We ran CHGNet 0.3.0 (machine-learned potential) on LaMnZn2 in P4/mmm and found that its unit-cell volume is 80.62 Å³ and its number of atoms in the cell is 4.